Computed values

According to r²SCAN+rVV10 and r²SCAN, Al2BiP (I-42d) has a strongest Raman line of 308 cm-1, a strongest Raman line percent of area of 60, a strongest Raman line efficiency of 9800 ×10⁻⁹ per cm per sr, a total Raman efficiency of 16000 ×10⁻⁹ per cm per sr and a mean electronic permittivity of 10.62. According to r²SCAN+rVV10 and r²SCAN, hexagonal SnNaP (P6₃mc, No. 186) has a strongest Raman line of 313 cm-1, a strongest Raman line percent of area of 52, a strongest Raman line efficiency of 1300 ×10⁻⁹ per cm per sr, a total Raman efficiency of 2500 ×10⁻⁹ per cm per sr and a mean electronic permittivity of 9.00.